Simulation summary

| compound | space group | case | observed | functional | remark | result |
|---|---|---|---|---|---|---|
| rhombohedral ordered In0.4Ga0.6P0.8Sb0.2 | R3m | - | - | r2SCAN meta-GGA | - | lowest optical phonon frequency at Γ (imaginary shown as negative) 39.67 1/cm |
| rhombohedral MgCoNi3O8 | R-3m | - | - | CHGNet 0.3.0 (machine-learned potential) | - | lowest optical phonon frequency at Γ (imaginary shown as negative) 127.7 1/cm |
| rhombohedral Ca2BiSbO6 | R-3 | - | - | HSE06 hybrid DFT | - | lowest optical phonon frequency at Γ (imaginary shown as negative) 123.9 1/cm |
| hexagonal ordered HgS0.5Se0.5 | P63mc | - | - | PET-OMAD-S (machine-learned potential) | - | lowest optical phonon frequency at Γ (imaginary shown as negative) 18.10 1/cm |
| rhombohedral ordered SnS0.25Se0.25Te0.5 | R3m | at the lattice parameters of Pb4SSeTe2 | - | DFT (PBEsol) | - | lowest optical phonon frequency at Γ (imaginary shown as negative) -26.47 1/cm |
| MgTaRh2 | Fm-3m | - | - | r2SCAN meta-GGA | - | lowest optical phonon frequency at Γ (imaginary shown as negative) 154.5 1/cm |
| tetragonal ordered AlP0.25As0.75 | P-4m2 | - | - | DFT-LDA | - | lowest optical phonon frequency at Γ (imaginary shown as negative) 83.04 1/cm |
| Mg3PbSe4 | I-42m | - | - | r2SCAN meta-GGA | - | lowest optical phonon frequency at Γ (imaginary shown as negative) 53.45 1/cm; mean clamped-ion dielectric constant 5.169; orientationally averaged refractive index in the long-wavelength limit 2.273; birefringence n∥ − n⊥ relative to the optic axis -0.056 |
| trigonal ZrCo2P2 | P-3m1 | under 1.5 GPa | - | MACE-MPA-0 (machine-learned potential) | - | lowest optical phonon frequency at Γ (imaginary shown as negative) 152.9 1/cm |
| δ′-NbN | P63/mmc | - | NbN (fcc, Fm-3m): resistivity 78 μΩ cm; NbN (phase not stated): electron–phonon coupling constant 0.95 (femtosecond pump-probe reflectivity) | r2SCAN meta-GGA | - | lowest optical phonon frequency at Γ (imaginary shown as negative) 176.9 1/cm; basal-plane ρe-ph at 300 K 19.58 μΩ·cm; phonon resistivity ρph parallel to c at T = 300 K 15.41 μΩ·cm; electron-phonon interaction constant lambda 0.183; average distance an electron travels between collisions at 300 K 15.50 nm |
| NaGaGe | P63/mmc | - | - | DFT (PBEsol) | - | lowest optical phonon frequency at Γ (imaginary shown as negative) -33.06 1/cm |
| tetragonal MgCoC4N4Se4 | I-4 | - | - | MACE-MPA-0 (machine-learned potential) | - | lowest optical phonon frequency at Γ (imaginary shown as negative) 35.84 1/cm |
| cubic In2MnCdF6 | Fm-3m | - | - | DFT (PBEsol) | not the ground state | lowest optical phonon frequency at Γ (imaginary shown as negative) -74.66 1/cm |
| cubic LiAg2Si | Fm-3m | - | - | HSE12s+SOC | - | lowest optical phonon frequency at Γ (imaginary shown as negative) 97.09 1/cm |
| tetragonal ZrPd5Ga | P4/mmm | - | - | SevenNet-0 (machine-learned potential) | - | lowest optical phonon frequency at Γ (imaginary shown as negative) 79.90 1/cm |
| tetragonal CrMn2Ni | P4/mmm | ε_[100] = -0.75%, uniaxial | - | r2SCAN meta-GGA | doubtful | lowest optical phonon frequency at Γ (imaginary shown as negative) 176.7 1/cm |
| hcp Ag | P63/mmc | +2% biaxial strain in the (11-20) plane | - | EAM (force field) | - | lowest optical phonon frequency at Γ (imaginary shown as negative) 67.36 1/cm |
| Ba2Y2O5 | C2/m | -3% uniaxial strain along [100] | - | DFT (PBEsol) | - | lowest optical phonon frequency at Γ (imaginary shown as negative) 87.51 1/cm; mean clamped-ion dielectric constant 4.319; orientationally averaged refractive index in the long-wavelength limit 2.078 |
| CoIr3Sb4S4 | R3 | - | - | DFT (PBEsol) | - | lowest optical phonon frequency at Γ (imaginary shown as negative) 103.8 1/cm |
| TiRu6Rh | Fm-3m | - | - | PET-OMat-S (machine-learned potential) | - | lowest optical phonon frequency at Γ (imaginary shown as negative) 52.53 1/cm |
| Ba2Zn2As2O | I4/mmm | - | - | HSE06 hybrid DFT | - | lowest optical phonon frequency at Γ (imaginary shown as negative) -40.68 1/cm |
| orthorhombic HfZrCoNi | Amm2 | biaxially strained by -1% in the (001) plane | - | DFT (PBEsol) | - | lowest optical phonon frequency at Γ (imaginary shown as negative) 108.6 1/cm |
| orthorhombic ordered Ta0.5Nb0.5Mo3 | Amm2 | - | - | DFT (PBEsol) | - | lowest optical phonon frequency at Γ (imaginary shown as negative) 152.9 1/cm; electron-phonon interaction constant lambda 0.268; average distance an electron travels between collisions at 300 K 17.50 nm |
| hexagonal NiNbP2 | P63/mmc | - | - | SevenNet-l3i5 (machine-learned potential) | - | lowest optical phonon frequency at Γ (imaginary shown as negative) 107.0 1/cm |
| cubic ZrIrLiAl | F-43m | - | - | r2SCAN meta-GGA | - | lowest optical phonon frequency at Γ (imaginary shown as negative) 150.6 1/cm |
| PNO2F6 | Cmmm | at 1.5 GPa | - | HSE06+D3 | - | lowest optical phonon frequency at Γ (imaginary shown as negative) 32.76 1/cm |
| tetragonal NaCa2PO | P4/mmm | - | - | DFT-LDA | - | lowest optical phonon frequency at Γ (imaginary shown as negative) 95.06 1/cm |
| hexagonal SrHOI | P63mc | under 3 GPa | - | r2SCAN meta-GGA | - | lowest optical phonon frequency at Γ (imaginary shown as negative) 34.35 1/cm; mean clamped-ion dielectric constant 3.399; orientationally averaged refractive index in the long-wavelength limit 1.844; birefringence n∥ − n⊥ relative to the optic axis -0.010 |
| MoBr3 | R-3c | - | - | HSE06 hybrid DFT | not the ground state | lowest optical phonon frequency at Γ (imaginary shown as negative) 65.00 1/cm |
| monoclinic CaCu2Sn2 | C2/m | - | - | DFT (PBEsol) | - | lowest optical phonon frequency at Γ (imaginary shown as negative) 97.62 1/cm |
| trigonal HgAlSBr | P3m1 | at the lattice parameters of HgAlSCl | - | HSE06+D3 | - | lowest optical phonon frequency at Γ (imaginary shown as negative) 16.79 1/cm |
| hexagonal Y2In | P63/mmc | ε_[1-100] = +2.4%, uniaxial | - | r2SCAN meta-GGA | - | lowest optical phonon frequency at Γ (imaginary shown as negative) 68.55 1/cm |